Pt9InSb2 in No. 123 by DFT-r2SCAN → N_5d(EF) of Pt in states/(eV·Pt atom) 0.32, N_5s(EF) of In in states/(eV·In atom) 0.020, N_5p(EF) of In in states/(eV·In atom) 0.12, N_5s(EF) of Sb in states/(eV·Sb atom) 0.045, N_5p(EF) of Sb in states/(eV·Sb atom) 0.39
ScMn2Al10 in No. 63 by DFT-r2SCAN → N_3d(EF) of Sc in states/(eV·Sc atom) 0.71, N_3d(EF) of Mn in states/(eV·Mn atom) 0.88, N_3p(EF) of Al in states/(eV·Al atom) 0.20